Compound & Space group & Case & Theory & Mean phonon Γ/ω at 300 K (r2SCAN+U BTE, atomic mass of one species altered) [%] & Interband tunnelling share of the lattice thermal conductivity at 300 K (Boltzmann equation, r²SCAN+U, modified mass for one element) [%] & 4ph share of the total scattering rate of heat-carrying phonons at 300 K (r2SCAN+U phonon BTE, mass substitution on one element) [%] & Λ50 at 300 K (phonon BTE, r2SCAN+U, mass of one element changed) [nm] \\
\hline
Cd3Ni3(AsO4)4 & P21/c & temperature: 300, mass of: Cd, mass: 65.4 & Boltzmann equation in r2SCAN+U, with Cd's mass set to 65.4 & 5.50 & 62.95 & 29.5 & 1.4 \\